Calculations on the (100) facet of TaRuRhZn (F-43m) (half a plane of RuRh termination above TaZn) with DFT (r2SCAN) yield an outward relaxation of surface Ru atoms relative to the slab center of -0.25 Å and an outward relaxation of surface Rh atoms relative to the slab center of -0.24 Å. With DFT (r2SCAN), we obtain for the (101) surface of Sr5In3 (I4/mcm) (ending in half a plane of Sr over Sr and In) an outward relaxation of surface Sr atoms relative to the slab center of -0.26 Å. With DFT (r2SCAN), we obtain for the (001) facet of mullite-type Bi2Ga4O9 (half a plane of Bi2O2 termination above 2 O) an outward relaxation of surface Bi atoms relative to the slab center of -0.16 Å and an outward relaxation of surface O atoms relative to the slab center of 0.00 Å. With r²SCAN+U, we obtain for the (10-12) surface of Mg2VO3 (P-3m1) (ending in Mg2VO3 over Mg2VO3) an outward relaxation of surface O atoms relative to the slab center of 0.01 Å, an outward relaxation of surface Mg atoms relative to the slab center of -0.04 Å and an outward relaxation of surface V atoms relative to the slab center of 0.00 Å. Calculations on the (100) facet of PbFCl-type NdSF (NdSF termination above NdSF) with DFT (r2SCAN) yield an outward relaxation of surface Nd atoms relative to the slab center of -0.06 Å, an outward relaxation of surface S atoms relative to the slab center of 0.03 Å and an outward relaxation of surface F atoms relative to the slab center of 0.96 Å. With r²SCAN+rVV10, we obtain for the (001) facet of HfTe (P4/nmm) (Te termination above Hf) an outward relaxation of surface Te atoms relative to the slab center of 0.07 Å. Calculations on the (01-12) facet of calcite-type FeBO3 (R-3c) (half a plane of BO termination above O) with r²SCAN+U yield an outward relaxation of surface O atoms relative to the slab center of -0.19 Å and an outward relaxation of surface B atoms relative to the slab center of -0.58 Å. Calculations on the (001) facet of Cs2Al2O(PO4)2 (P-1) (O termination above Cs) with DFT (r2SCAN) yield an outward relaxation of surface O atoms relative to the slab center of -0.04 Å. Calculations on the (010) facet of α-VO(TeO3) (O termination above V, Te and O) with r²SCAN+U yield an outward relaxation of surface O atoms relative to the slab center of 0.53 Å. Calculations on the (211) facet of TmNiB4 (Pbam) (TmNiB4 termination above TmNiB4) with DFT (r2SCAN) yield an outward relaxation of surface Tm atoms relative to the slab center of 0.01 Å and an outward relaxation of surface Ni atoms relative to the slab center of -0.20 Å. Calculations on the (103) facet of V2O5 (Pnma) (2 O (out of VO2) termination above O (out of VO2), O, O, V, V, VO (out of VO2), V (out of VO2) and 2 O) with r²SCAN+rVV10 yield an outward relaxation of surface O atoms relative to the slab center of -0.06 Å. With r²SCAN+rVV10, we obtain for the (010) facet of La2Se2S (Cmc2_1) (Se termination above La) an outward relaxation of surface Se atoms relative to the slab center of -0.07 Å. With r²SCAN+rVV10, we obtain for the (10-10) facet of Sr3Se2S (P-3m1) (Se (out of SrSe) termination above Sr (out of SrSe) and SrS) an outward relaxation of surface Se atoms relative to the slab center of -0.18 Å. With DFT (r2SCAN), we obtain for the (100) facet of TbWC2 (Pnma) (C termination above C and TbW) an outward relaxation of surface C atoms relative to the slab center of -1.74 Å. With DFT (r2SCAN), we obtain for the (101) facet of LaMnSbO (P4/nmm) (Sb termination above MnO) an outward relaxation of surface Sb atoms relative to the slab center of 0.15 Å. With DFT (r2SCAN), we obtain for the (010) facet of CaTa2O6 (C2/m) (CaTa2O6 termination above CaTa2O6) an outward relaxation of surface Ca atoms relative to the slab center of -0.25 Å and an outward relaxation of surface Ta atoms relative to the slab center of -0.09 Å. With DFT (r2SCAN), we obtain for the (010) facet of LaMgFe2Al7 (Pbam) (Al termination above LaAl2) an outward relaxation of surface Al atoms relative to the slab center of -0.04 Å. With DFT (r2SCAN), we obtain for the (010) surface of DyAgSe2 (P212121) (ending in Se over Se and DyAg) an outward relaxation of surface Se atoms relative to the slab center of 0.05 Å. With DFT (r2SCAN), we obtain for the (11-21) surface of LaPt3Al2 (P6/mmm) (ending in half a plane of Pt over LaPt2Al2) an outward relaxation of surface Pt atoms relative to the slab center of -0.54 Å. Calculations on the (010) facet of Ba2PdPtIn4 (Amm2) (Ba2PdPtIn4 termination above Ba2PdPtIn4) with DFT (r2SCAN) yield an outward relaxation of surface Ba atoms relative to the slab center of -0.08 Å, an outward relaxation of surface Pd atoms relative to the slab center of -0.21 Å, an outward relaxation of surface In atoms relative to the slab center of 0.05 Å and an outward relaxation of surface Pt atoms relative to the slab center of -0.25 Å. With DFT (r2SCAN), we obtain for the (20-1) facet of Sr3Ga3Al (C2/m) (Sr termination above Sr and SrGa) an outward relaxation of surface Sr atoms relative to the slab center of 0.06 Å. Calculations on the (112) facet of YFeRh4Ga2 (P4/mmm) (2 Rh termination above YFeGa2) with DFT (r2SCAN) yield an outward relaxation of surface Rh atoms relative to the slab center of -0.23 Å. Calculations on the (110) surface of Sr3Ru2O7 (Ccce) (ending in O (out of SrO2) over SrO (out of SrO2) and O) with DFT (r2SCAN) yield an outward relaxation of surface O atoms relative to the slab center of -0.07 Å. With DFT (r2SCAN), we obtain for the (11-20) facet of Sr3MgPtO6 (R-3c) (2 Sr termination above 2 O) an outward relaxation of surface Sr atoms relative to the slab center of -0.20 Å. Calculations on the (001) facet of HfAu4In (C2/m) (half a plane of In termination above Au) with DFT (r2SCAN) yield an outward relaxation of surface In atoms relative to the slab center of -0.04 Å. With DFT (r2SCAN), we obtain for the (001) facet of laurionite (Pb(OH)Cl) (Cl termination above H) an outward relaxation of surface Cl atoms relative to the slab center of -0.21 Å. With DFT (r2SCAN), we obtain for the (011) facet of Ba3Si2B6O16 (P-1) (half a plane of Ba termination above B) an outward relaxation of surface Ba atoms relative to the slab center of -0.17 Å. Calculations on the (001) facet of Na2S2O7 (P-1) (O termination above 2 O) with DFT (r2SCAN) yield an outward relaxation of surface O atoms relative to the slab center of -0.09 Å. Calculations on the (221) facet of LaNiB3O7 (Cmme) (2 O termination above B) with r²SCAN+U yield an outward relaxation of surface O atoms relative to the slab center of -0.07 Å. With r²SCAN+rVV10, we obtain for the (011) surface of C9H9ClCuN5 (P-1) (ending in H over H and CH) an outward relaxation of surface H atoms relative to the slab center of 0.10 Å. Calculations on the (100) surface of Pb2Ti3O8 (C2/m) (ending in Pb over O) with r²SCAN+rVV10 yield an outward relaxation of surface Pb atoms relative to the slab center of -0.12 Å. Calculations on the (100) facet of monticellite (CaMgSiO4) (Pnma) (Ca termination above 2 O) with DFT (r2SCAN) yield an outward relaxation of surface Ca atoms relative to the slab center of -0.34 Å.